DFT results

Crystal  Space group  Functional  Remark  Result
inverse trirutile WCr₂O₆  P4₂/mnm  r²SCAN  -  cell volume V 186.1 Å³; number of atoms in the cell 18; volume per atom 10.34 Å³
hexagonal close-packed zinc  -  RPBE  -  cell volume V (2 atoms) 32.04 Å³
lithium chloride  P6₃mc  MS2  -  volume of the conventional unit cell 80.85 Å³; number of formula units Z 2
Sn₄CuPd₂  R3̄m  N12  -  cell volume (hexagonal axes) 431.2 Å³; number of formula units Z 3; volume per atom 20.54 Å³
AlGa₂PAs₂  Cm  SOGGA11  -  unit cell volume 263.8 Å³; number of atoms in the cell 12; volume per atom 21.99 Å³
antiperovskite Sr₃GeO  Pnma  PBE  -  volume of the conventional unit cell 526.0 Å³; number of atoms in the cell 20
PbHfO3  R-3  HSE06  doubtful: it relaxed to a cell whose proportions differ from the given one's by over 8%  volume of the unit cell (hexagonal axes, Z = 6) 587.3 Å³
PbMg  P4/mmm  r²SCAN  -  unit-cell volume (Z = 1) 51.24 Å³; volume per atom 25.62 Å³